RPA, on RPBE's structures gives a (001) slab of tetragonal MoHfN [P4/nmm, tetragonal] (sites: 2) a CO adsorption energy E_ads calculated within the random-phase approximation (RPA) of -0.53 eV.